Simulation summary

ThCr2Si2-type TlCo2Se2 by DFT (r2SCAN) → centroid of the occupied Se 4p PDOS (E_VBM = 0) -4.09 eV
monoclinic Ag2CdSnSTe3 (space group #8) by HISS (remark: doubtful) → calculated largest E_g near the Fermi energy 1.017 eV